{"formula": "Al3Ca2Ge", "sg": "R-3m, no. 166", "xc": "r2SCAN meta-GGA", "unscreened plasma energy of the conduction electrons [eV]": 4.91, "minimum principal-axis bare plasma energy ħω_p,min [eV]": 4.70, "lowest bulk plasmon energy [eV]": 13.79, "LSPR quality factor −ε′/ε″ (λ = 633 nm)": 0.45, "αs (opaque sample) [%]": 36, "visible light transmittance of a 10 nm film [%]": 23}
{"formula": "Pt3RuY2Si4", "sg": "P-4m2, no. 115", "xc": "r2SCAN meta-GGA", "unscreened plasma energy of the conduction electrons [eV]": 3.99, "minimum principal-axis bare plasma energy ħω_p,min [eV]": 2.14, "lowest bulk plasmon energy [eV]": 18.74, "αs (opaque sample) [%]": 47, "visible light transmittance of a 10 nm film [%]": 29, "width of the photon-energy range with hyperbolic dispersion [eV]": 0.00}
{"formula": "AlZn2Te4", "sg": "P-42m, no. 111", "xc": "r²SCAN+rVV10", "unscreened plasma energy of the conduction electrons [eV]": 2.74, "minimum principal-axis bare plasma energy ħω_p,min [eV]": 2.53, "lowest bulk plasmon energy [eV]": 1.52, "transparency window width above the plasmon energy [eV]": 0.00, "αs (opaque sample) [%]": 72, "visible light transmittance of a 10 nm film [%]": 89}
{"formula": "CsCl-type MgLu", "xc": "r2SCAN meta-GGA", "unscreened plasma energy of the conduction electrons [eV]": 4.93, "lowest bulk plasmon energy [eV]": 12.39, "LSPR quality factor −ε′/ε″ (λ = 633 nm)": 0.39, "αs (opaque sample) [%]": 40, "visible light transmittance of a 10 nm film [%]": 31, "average interband ε₂ between 800 and 2500 nm": 20}
{"formula": "Zr3Hf5Sc", "sg": "P63/mcm, no. 193", "xc": "r2SCAN meta-GGA", "unscreened plasma energy of the conduction electrons [eV]": 3.10, "minimum principal-axis bare plasma energy ħω_p,min [eV]": 2.63, "lowest bulk plasmon energy [eV]": 7.92, "αs (opaque sample) [%]": 42, "visible light transmittance of a 10 nm film [%]": 20, "width of the photon-energy range with hyperbolic dispersion [eV]": 0.00}
{"formula": "YHfCu6", "sg": "Pmm2", "xc": "r2SCAN meta-GGA", "unscreened plasma energy of the conduction electrons [eV]": 4.10, "minimum principal-axis bare plasma energy ħω_p,min [eV]": 3.41, "lowest bulk plasmon energy [eV]": 13.64, "LSPR quality factor −ε′/ε″ (λ = 633 nm)": 0.25, "αs (opaque sample) [%]": 38, "visible light transmittance of a 10 nm film [%]": 31}
{"formula": "ordered LaGa1.5Al0.5", "sg": "Fmmm, no. 69", "xc": "r2SCAN meta-GGA", "unscreened plasma energy of the conduction electrons [eV]": 3.50, "minimum principal-axis bare plasma energy ħω_p,min [eV]": 2.96, "lowest bulk plasmon energy [eV]": 12.97, "αs (opaque sample) [%]": 51, "visible light transmittance of a 10 nm film [%]": 29, "width of the photon-energy range with hyperbolic dispersion [eV]": 0.00}
{"formula": "ordered SrMg0.5Zn2.5", "sg": "Cmcm, no. 63", "xc": "r2SCAN meta-GGA", "unscreened plasma energy of the conduction electrons [eV]": 3.81, "minimum principal-axis bare plasma energy ħω_p,min [eV]": 2.99, "lowest bulk plasmon energy [eV]": 10.66, "LSPR quality factor −ε′/ε″ (λ = 633 nm)": 0.95, "αs (opaque sample) [%]": 28, "visible light transmittance of a 10 nm film [%]": 35}
{"formula": "Rh2FeV", "sg": "I4/mmm, no. 139", "xc": "r2SCAN meta-GGA", "unscreened plasma energy of the conduction electrons [eV]": 4.90, "minimum principal-axis bare plasma energy ħω_p,min [eV]": 4.82, "lowest bulk plasmon energy [eV]": 10.54, "LSPR quality factor −ε′/ε″ (λ = 633 nm)": 0.02, "αs (opaque sample) [%]": 34, "visible light transmittance of a 10 nm film [%]": 10}
{"formula": "ZrTe4", "sg": "P4/mcc", "xc": "r²SCAN+rVV10", "unscreened plasma energy of the conduction electrons [eV]": 1.97, "minimum principal-axis bare plasma energy ħω_p,min [eV]": 1.88, "lowest bulk plasmon energy [eV]": 17.39, "αs (opaque sample) [%]": 58, "visible light transmittance of a 10 nm film [%]": 28, "width of the photon-energy range with hyperbolic dispersion [eV]": 0.00}
{"formula": "Mg5AuGa4", "sg": "P4/mmm", "xc": "r2SCAN meta-GGA", "unscreened plasma energy of the conduction electrons [eV]": 9.06, "minimum principal-axis bare plasma energy ħω_p,min [eV]": 8.45, "lowest bulk plasmon energy [eV]": 12.99, "LSPR quality factor −ε′/ε″ (λ = 633 nm)": 4.3, "αs (opaque sample) [%]": 12, "visible light transmittance of a 10 nm film [%]": 33}
{"formula": "SmMgPt", "sg": "P-62m", "xc": "r2SCAN meta-GGA", "unscreened plasma energy of the conduction electrons [eV]": 3.50, "minimum principal-axis bare plasma energy ħω_p,min [eV]": 2.89, "lowest bulk plasmon energy [eV]": 12.44, "LSPR quality factor −ε′/ε″ (λ = 633 nm)": 0.11, "αs (opaque sample) [%]": 38, "visible light transmittance of a 10 nm film [%]": 26}
{"formula": "OsSc3O", "sg": "Cmcm, no. 63", "xc": "r2SCAN meta-GGA", "unscreened plasma energy of the conduction electrons [eV]": 2.47, "minimum principal-axis bare plasma energy ħω_p,min [eV]": 1.70, "lowest bulk plasmon energy [eV]": 13.12, "αs (opaque sample) [%]": 52, "visible light transmittance of a 10 nm film [%]": 27, "width of the photon-energy range with hyperbolic dispersion [eV]": 0.00}
{"formula": "InZn3Ag3", "sg": "P63/m, no. 176", "xc": "r2SCAN meta-GGA", "unscreened plasma energy of the conduction electrons [eV]": 7.20, "minimum principal-axis bare plasma energy ħω_p,min [eV]": 7.01, "lowest bulk plasmon energy [eV]": 10.76, "LSPR quality factor −ε′/ε″ (λ = 633 nm)": 0.52, "αs (opaque sample) [%]": 22, "visible light transmittance of a 10 nm film [%]": 18}
{"formula": "AlZn9Ag2", "sg": "P4/mmm, no. 123", "xc": "r2SCAN meta-GGA", "unscreened plasma energy of the conduction electrons [eV]": 8.46, "minimum principal-axis bare plasma energy ħω_p,min [eV]": 7.21, "lowest bulk plasmon energy [eV]": 11.68, "LSPR quality factor −ε′/ε″ (λ = 633 nm)": 2.8, "αs (opaque sample) [%]": 13, "visible light transmittance of a 10 nm film [%]": 22}
{"formula": "La12Ni6In", "sg": "Im-3", "xc": "r2SCAN meta-GGA", "unscreened plasma energy of the conduction electrons [eV]": 2.17, "lowest bulk plasmon energy [eV]": 10.82, "LSPR quality factor −ε′/ε″ (λ = 633 nm)": 0.37, "αs (opaque sample) [%]": 37, "visible light transmittance of a 10 nm film [%]": 27, "average interband ε₂ between 800 and 2500 nm": 50}